| Compound | Space group | System | Method | Remark | Result |
|---|---|---|---|---|---|
| PdPtRuNb | Pmmm, no. 47 | - | TM | - | calculated E_gap 0.00 eV |
| TiC2O6 | P2_1/c, no. 14 | B_C defect, 25% B | r2SCANh | doubtful: it relaxed to a cell whose proportions differ from the given one's by over 8% | calculated max. energy gap near E_F 2.276 eV; calculated energy gap between occupied and unoccupied states 1.443 eV; cell spin magnetic moment 1 μB; maximum atom-resolved spin moment 0.351 μB |